Au [I-43d]
functional: r2SCAN meta-GGA
modulus of elasticity in shear: 20 GPa
elastic modulus: 57 GPa
measured: Au (Fm-3m): shear modulus = 27 GPa (polycrystal, pure, annealed); Au (fcc, Fm-3m): Young's modulus = 78 GPa

LiBiF4 [I41/a]
functional: r2SCAN+rVV10
modulus of elasticity in shear: 26 GPa
elastic modulus: 71 GPa

SrAgAl2 [Cmcm]
functional: r2SCAN meta-GGA
modulus of elasticity in shear: 29.5 GPa
elastic modulus: 73.3 GPa
Poisson's ratio: 0.24
mass per unit volume: 4.38 g/cm^3
modulus of hydrostatic compression: 45.2 GPa
universal anisotropic index: 0.72

SrPt3Al2 [P6/mmm]
functional: r2SCAN meta-GGA
modulus of elasticity in shear: 74.9 GPa
elastic modulus: 191 GPa
Poisson's ratio: 0.27
mass per unit volume: 11 g/cm^3
modulus of hydrostatic compression: 139 GPa
universal anisotropic index: 0.06

TmNi2Si2 [I4/mmm]
functional: r2SCAN meta-GGA
modulus of elasticity in shear: 76.6 GPa
elastic modulus: 197 GPa
Poisson's ratio: 0.28
mass per unit volume: 7.89 g/cm^3
modulus of hydrostatic compression: 152 GPa
universal anisotropic index: 0.18

K2Zn(SO4)2·6H2O Tutton salt
functional: r2SCAN meta-GGA
modulus of elasticity in shear: 11.8 GPa
elastic modulus: 31.0 GPa
Poisson's ratio: 0.32
mass per unit volume: 2.28 g/cm^3
modulus of hydrostatic compression: 28.1 GPa
universal anisotropic index: 0.40
measured: density = 2.2458 g/cm³ (293 K)

Mg2Ag3Al2 [C2/m]
functional: r2SCAN meta-GGA
modulus of elasticity in shear: 29.4 GPa
elastic modulus: 78.2 GPa
Poisson's ratio: 0.33
mass per unit volume: 5.80 g/cm^3
modulus of hydrostatic compression: 76.6 GPa
universal anisotropic index: 1.3

MoPt2-type WPt2
functional: r2SCAN meta-GGA
modulus of elasticity in shear: 148 GPa
elastic modulus: 384 GPa
Poisson's ratio: 0.30
mass per unit volume: 20.9 g/cm^3
modulus of hydrostatic compression: 316 GPa
universal anisotropic index: 0.52

LuBeGe [P-6m2]
functional: r2SCAN+rVV10
modulus of elasticity in shear: 92 GPa
elastic modulus: 212 GPa

PbCdUO6 [P312]
functional: r2SCAN meta-GGA
modulus of elasticity in shear: 58 GPa
elastic modulus: 154 GPa

CaNiSi3 [I4mm]
functional: r2SCAN meta-GGA
modulus of elasticity in shear: 58.9 GPa
elastic modulus: 149 GPa

TiRhIr2 [P4/mmm]
functional: r2SCAN meta-GGA
modulus of elasticity in shear: 170 GPa
elastic modulus: 429 GPa
Poisson's ratio: 0.26
mass per unit volume: 15.7 g/cm^3
modulus of hydrostatic compression: 297 GPa
universal anisotropic index: 0.60